Computed values

At the PBE+U level, BaYV2O6 (space group P-1) (remark: another spin order may be lower) shows a total magnetic moment per formula unit of 3.0 μB.
At the r²SCAN level, Cu2S (space group Fm-3m) shows a magnetic moment per formula unit of 0.00 μB.
According to r2SCAN+rVV10, ZrLi2Rb2Se4 (space group C222, No. 21) has a total spin moment of 0.00 μB/formula unit.
At the r2SCANh level, CrGe15Te8Se8 (space group P1, No. 1) shows a net magnetic moment of 4.00 μB per formula unit.
At the r2SCAN+rVV10 level, Au2O2F6 (space group P-31m, No. 162) (remark: the magnetic order is undecided) shows a magnetic moment of 1.0 μB/formula unit.
According to r²SCAN, eta-AuSn4 (space group Ccce) has a total spin moment per formula unit of 0.00 μB.
At the r²SCAN level, Ca4Gd3At17 (space group P1) (remark: the magnetic order is undecided) shows a total magnetic moment of 21.00 μB/formula unit.
According to HSE, Ni5Mn4 (space group I4/mmm, No. 139) (remark: not the ground state) has a net moment per formula unit of 18.56 μB.
At the GGA-PBE level, EuSc2Ge2 (space group I4/mmm) shows a magnetic moment per formula unit of 6.76 μB.
According to r²SCAN, La3Tl5 (space group Cmcm) has a total spin moment per formula unit of 0.00 μB.
According to r2SCAN+rVV10, Na2KBN2 (space group I4/mmm, No. 139) has a magnetic moment of 0.00 μB per formula unit.
According to r2SCAN+U, ZrPaCrO6 (space group P-31c, No. 163) has a total magnetic moment per formula unit of 3.00 μB.
According to r²SCAN, Ga3Cu (space group Immm, No. 71) has a net magnetic moment per formula unit of 0.00 μB.
At the r²SCAN level, Nb2Ti2C3 (space group C2/m, No. 12) shows a net moment of 0.00 μB per formula unit.
According to r2SCAN+rVV10, ScFeF6 (space group R-3, No. 148) (remark: other calculations of this phase find no net moment) has a magnetic moment per formula unit of 5.00 μB.
At the r²SCAN level, Mn2Si3 (space group P-4c2, No. 116) shows a net magnetic moment of 2.0 μB/formula unit.